Computed values

## monoclinic C6H12ClCuNO5 in Cc
r2SCAN+rVV10 results
depth of the other spin channel's band edge below the valence band maximum: 0.09 eV
opposite-spin CBM relative to the overall CBM: 3.05 eV

## monoclinic V2O4F in Cc
r2SCAN+U results
vibrational free energy at 50 K: 73 meV atom⁻¹
vibrational free energy at 100 K: 72 meV atom⁻¹
vibrational free energy at 200 K: 62 meV atom⁻¹
vibrational free energy at 298 K: 45 meV atom⁻¹
vibrational free energy at 600 K: -41 meV atom⁻¹
vibrational free energy at 1000 K: -210 meV atom⁻¹

## a-SiCN:H (43 at.% Si, 11 at.% C, 19 at.% N and 27 at.% H, 2.279 g/cc)
r2SCAN with HSE06's shift results
remark: a learned potential made the glass; this method failed a lab check: refractive index
refractive index at a wavelength of 633 nm: 2.569

## gallium nitride (GaN), Hf–vacancy pair moving on the Ga sublattice, wurtzite, q=-2
HSE06 results
remark: this method missed its lab check
migration barrier in the (0 0 1) plane: 2.58 eV

## AlGaAs2(112) [P-4m2] [zincblende (110)]/AlInN2(100) [Pmc2_1] [wurtzite (11-20)]
r2SCAN+rVV10 results
work of separation per unit area: 1.53 J m-2
shortest distance across the interface: 1.87 Å
potential step due to the interface dipole: 0.74 eV

## alpha-platinum dioxide in P6_3mc, C substitutional on O, Wyckoff position 2b at (1/3, 2/3, 0.39)
r2SCAN+rVV10 with HSE06 band edges results
remark: further charges may be stable
ZPL (h⁺ capture at q = -1): 2.21 eV
Franck–Condon relaxation energy on hole trapping by the -1 charge state: 0.32 eV
average vibrational quantum for hole capture by a center of charge -1: 69 meV
lower limit of the Huang-Rhys parameter for hole capture at q = -1: 4.7
classical barrier for nonradiative hole capture in charge state -1: 2.74 eV
PL band maximum ħω_max for radiative capture of a VBM hole in charge state -1: 1.89 eV

## trigonal RbNaHgF6 in P312
r²SCAN results
second-order elastic constant C11: 34.3 GPa
second-order elastic constant C12: 21.0 GPa
second-order elastic constant C13: 16.7 GPa
second-order elastic constant C33: 24.1 GPa
second-order elastic constant C44: 12.0 GPa
second-order elastic constant C15: -4.0 GPa

## Ca2P in R-3m
rev-vdW-DF2 results
near-Fermi-level density of states (DOS, window half-width ≈ 0.4 eV): 0.538 states/eV per atom

## W(110) in contact with CdF2(110)
r2SCAN+rVV10 results
equilibrium interface separation d_eq: 1.64 Å

## tetragonal GaBP2 in P-4m2, uniaxial strain ∥ [100]: +0.8%
evGW@r2SCAN results
calculated direct gap E_g,dir: 1.665 eV

## trigonal AcCuSbH in P3m1
r²SCAN results
splitting of the top two valence bands: 0.00 eV

## orthorhombic Ta2NiAs in Amm2
r²SCAN results
Fermi-level density of states g(E_F) in the presence of SOC: 0.43 per eV per atom